Simulation summary

| Compound | Symmetry | System | Theory | Result |
|---|---|---|---|---|
| SnRhTe | P21/c, monoclinic | T/K = 300 | r²SCAN | third-order anharmonic force in classically sampled thermal configurations as a percent of the harmonic force 16; percent 4-phonon contribution to τ⁻¹ of heat-carrying phonons 4; tunnelling contribution as a percentage of thermal conductivity 1 |
| ZnNa2Ge2S6 | Cc, monoclinic | positive charge carriers (holes) | r²SCAN + spin-orbit coupling | thermoelectric power at 600 K and a carrier density of 1e+18 cm⁻³ 682 μV K⁻¹; thermoelectric power at 600 K and a carrier density of 1e+19 cm⁻³ 484 μV K⁻¹; thermoelectric power at 600 K and a carrier density of 1e+20 cm⁻³ 291 μV K⁻¹; thermoelectric power at 600 K and a carrier density of 1e+21 cm⁻³ 122 μV K⁻¹ |